Simulation summary

- Cu1 K2 P1 (space group Cmcm): HSE06 hybrid DFT computed band gap 1.89 eV
- Cl7 Cs2 Pb2 Rb1 (space group I4/mmm): r²SCAN+rVV10 shifted to the HSE06 gap refractive index at long wavelengths 1.83, electronic permittivity 3.35, refractive index at 589 nm 1.91, birefringence at long wavelengths 0.021, birefringence at 589 nm 0.043, Abbe number 14